DFT results

Compound	Space group	Method	Result
Ga₂Se₃	I4₁md	r²SCAN+rVV10	one-dimensional rms displacement of Ga atoms at 298 K 0.118 Å; one-dimensional rms displacement of Se atoms at 298 K 0.134 Å
PbZrO₄	I4₁md	r2SCAN	one-dimensional rms displacement of Pb atoms at 298 K 0.067 Å; one-dimensional rms displacement of Zr atoms at 298 K 0.072 Å; one-dimensional rms displacement of O atoms at 298 K 0.087 Å
La₂Hf₂O₇ pyrochlore	-	r2SCAN	one-dimensional rms displacement of La atoms at 298 K 0.081 Å; one-dimensional rms displacement of Hf atoms at 298 K 0.057 Å; one-dimensional rms displacement of O atoms at 298 K 0.080 Å
CsLuSe₂	R3̄m	r²SCAN+rVV10	one-dimensional rms displacement of Cs atoms at 298 K 0.130 Å; one-dimensional rms displacement of Lu atoms at 298 K 0.091 Å; one-dimensional rms displacement of Se atoms at 298 K 0.094 Å